Computed values

4H-SiC/Ba₀.₈Hf₀.₂O₁.₂ interface / r2SCAN with hybrid band edges (remark: a learned potential made the glass) / VBO (barrier for holes from 4H-SiC into Ba₀.₈Hf₀.₂O₁.₂): 1.241 eV
ZrO₂/Hf₃Ag interface / r2SCAN with HSE06 band edges (remark: a learned potential made the glass; doubtful) / hole injection barrier: 4.187 eV
HfO₂/Pt₃Os interface / r2SCAN with HSE06 band edges (remark: a learned potential made the glass; doubtful) / hole injection barrier: 2.972 eV
Al₂O₃/crystalline V interface, interfacial oxygen 7 nm⁻² / r2SCAN with HSE06 band edges (remark: a learned potential made the glass; doubtful) / hole injection barrier: 4.742 eV
GaN/Al₀.₇Sc₀.₃O₁.₅ interface / r2SCAN with hybrid band edges (remark: a learned potential made the glass) / VBO (barrier for holes from GaN into Al₀.₇Sc₀.₃O₁.₅): 1.32 eV
GaN/TiO₂ interface / r2SCAN with hybrid band edges (remark: a learned potential made the glass) / VBO (barrier for holes from GaN into TiO₂): 0.924 eV; vs measured: the interface of GaN with TiO2: valence band offset = 0.09 eV (GaN's edge is the higher, oxidised Ti film, XPS)
HfO₂/Ag₃Zr interface / r2SCAN with HSE06 band edges (remark: a learned potential made the glass; doubtful) / hole injection barrier: 4.143 eV
crystalline Ta3HfN4 on amorphous HfSiO4 / r2SCAN with HSE06 band edges (remark: a learned potential made the glass; doubtful) / hole injection barrier: 4.156 eV
GaN/Si₀.₆P₀.₄O₂.₂ interface / r2SCAN with hybrid band edges (remark: a learned potential made the glass) / VBO (barrier for holes from GaN into Si₀.₆P₀.₄O₂.₂): 2.465 eV
amorphous Nb0.8Al0.2O2.3 on GaN / r2SCAN with hybrid band edges (remark: a learned potential made the glass) / VBO (barrier for holes from GaN into Nb₀.₈Al₀.₂O₂.₃): 1.45 eV
crystalline Al3W on amorphous HfO2 / r2SCAN with HSE06 band edges (remark: a learned potential made the glass; doubtful) / hole injection barrier: 4.182 eV
tetragonal YB₄(100) deposited on emplectite BiCuS₂(100) / r2SCAN+rVV10 with HSE06 band edges (remark: this method failed a lab check: a barrier's change between two metals on one substrate) / hole injection barrier: 1.17 eV
amorphous Al0.7Si0.3O0.37N0.86 on 4H-SiC / r2SCAN with hybrid band edges (remark: a learned potential made the glass) / VBO (barrier for holes from 4H-SiC into Al₀.₇Si₀.₃O₀.₃₇N₀.₈₆): 0.757 eV